Computed values

ReCl3 (R-3m) by optB86b-vdW => unit cell volume (hexagonal axes) 1835 Å³, number of atoms in the cell 72
Cu4SnSiO8 (C2/m) by SevenNet-0 (machine-learned potential) => unit cell volume 305.1 Å³, number of formula units Z 2
ZrTiSiGe (P21/m) by PET-OMat-S (machine-learned potential) => unit cell volume 135.9 Å³, number of formula units Z 2
Co3Cu (P4/mmm) by PET-OMat-S (machine-learned potential) => unit cell volume 44.46 Å³, number of atoms in the cell 4